MgRh4Ir4 [I4/mmm] was studied in DFT-r2SCAN, where its unit cell volume equals 256.1 Å³ and its number of atoms in the cell equals 18.
Rh3PdPt12 [P4/mmm] was studied in DFT-r2SCAN, where its unit cell volume (Z = 1) equals 240.3 Å³.
HfScZnAl3 [R3m] was studied in DFT-r2SCAN, where its unit cell volume (hexagonal axes, Z = 3) equals 307.8 Å³.
Within rMS-RPBEl, K2Pd3Se4 [Fmmm] is found to have a unit cell volume (36 atoms) of 1032 Å³ and a volume per atom of 28.67 Å³.
CsLiRe2O8 [P-3m1] was studied in DFT-r2SCAN, where its unit cell volume (12 atoms) equals 229.4 Å³ and its volume per atom equals 19.12 Å³.
Within BEEF-vdW, TaWC2 [Imm2] is found to have a unit cell volume of 177.1 Å³, a number of atoms in the cell of 16 and a volume per atom of 11.07 Å³.
CsClF6 [R-3] was studied in MS1, where its unit cell volume (hexagonal axes) equals 433.6 Å³ and its number of atoms in the cell equals 24.
Within DFT-r2SCAN, Ho3Co2Ge4 [C2/m] is found to have a unit cell volume (Z = 2) of 331.0 Å³.
Within r²SCAN+D3(BJ), rock-salt boron nitride is found to have a unit cell volume of 42.22 Å³, a number of formula units Z of 4 and a volume per atom of 5.278 Å³.
Within DFT-r2SCAN, Zn7Se2Te5 [R3m] is found to have a unit cell volume (hexagonal axes, Z = 3) of 1129 Å³ and a volume per atom of 26.88 Å³.
Within DFT (LDA), Sc4PSb3 [Cmmm] is found to have a unit cell volume of 352.4 Å³, a number of formula units Z of 2 and a volume per atom of 22.03 Å³.
Ag2In2SnSb [P-4m2] was studied in DFT-r2SCAN, where its unit cell volume (Z = 1) equals 150.7 Å³.